Within MACE-MPA-0 (machine-learned potential), Mg2ZrS3O (space group Cm) (remark: doubtful: the cell and its end members may not have kept one structure) is found to have a ΔE_mix vs. C2/m Mg₂ZrO₄ and C2/m Mg₂ZrS₄ of 81.70 meV atom⁻¹.